amorphous Si91Sc9 oxynitride with 32% N
functional: DFT-HSE06
remark: a learned potential made the glass
calculated band gap E$_g$ including band-tail states: 4.352 eV

a-Mg$_{0.49}$Si$_{0.43}$La$_{0.08}$O$_{1.3}$N$_{0.113}$
functional: DFT-r2SCAN
remark: a learned potential made the glass
calculated band gap E$_g$ including band-tail states: 3.646 eV

a-(SiO$_2$)$_{0.704}$(Al$_2$O$_3$)$_{0.235}$(TiO$_2$)$_{0.062}$
functional: DFT-HSE06
remark: a learned potential made the glass
calculated band gap E$_g$ including band-tail states: 4.918 eV

amorphous Si52Ta37La11 oxynitride with 26% N
functional: DFT-HSE06
remark: a learned potential made the glass
calculated band gap E$_g$ including band-tail states: 3.740 eV

a-(SiO$_2$)$_{0.844}$(Al$_2$O$_3$)$_{0.116}$(Ta$_2$O$_5$)$_{0.04}$
functional: DFT-HSE06
remark: a learned potential made the glass
calculated band gap E$_g$ including band-tail states: 5.503 eV

amorphous Si58Y42 oxynitride with 9% N
functional: DFT-HSE06
remark: a learned potential made the glass
calculated band gap E$_g$ including band-tail states: 4.933 eV